Crystal	Symmetry	Method	Result
calcium lanthanum bismuth telluride Ca<sub>4</sub>LaBiTe<sub>4</sub>	I4/m	r2SCAN	unit cell volume (20 atoms) 672.0 Å³
GeVO<sub>2</sub>	C2/m	r2SCAN+U	unit cell volume 96.88 Å³; number of formula units Z 2
Ba8InN4	R-3m	PBEsol	unit cell volume (hexagonal axes) 1335 Å³; number of atoms in the cell 39
MgGaCl3	R3m	r2SCAN	unit cell volume (hexagonal axes) 371.4 Å³; number of formula units Z 3; volume per atom 24.76 Å³
ilmenite-type LiTaO<sub>3</sub>	-	SevenNet-0 (machine-learned potential)	unit cell volume (hexagonal axes) 346.2 Å³; number of atoms in the cell 30
KCdVO4	Cmcm	r2SCAN	unit cell volume (28 atoms) 409.6 Å³; volume per atom 14.63 Å³
yttrium palladium germanide Y<sub>3</sub>Pd<sub>4</sub>Ge<sub>6</sub>	P2<sub>1</sub>/m	r2SCAN	unit cell volume 492.7 Å³; number of formula units Z 2
UTa<sub>4</sub>C<sub>2</sub>N<sub>3</sub>	R-3m	r2SCAN	unit cell volume (hexagonal axes) 345.3 Å³; number of formula units Z 3